{"compound": "HKNaSb", "space_group": "P3m1", "method": "r²SCAN", "volume of the unit cell (4 atoms) [Å³]": 117.0}
{"compound": "Nd2CrAl3", "space_group": "P63/mmc", "method": "PBE", "volume of the unit cell (24 atoms) [Å³]": 550.6}
{"compound": "Cs3Sb3O8", "space_group": "P-3m1", "method": "r²SCAN", "volume of the unit cell (Z = 1) [Å³]": 289.5}
{"compound": "Hg2CdTe3", "space_group": "C2", "method": "PET-OMAD-S (machine-learned potential)", "volume of the unit cell (12 atoms) [Å³]": 361.1, "volume per atom [Å³]": 30.09}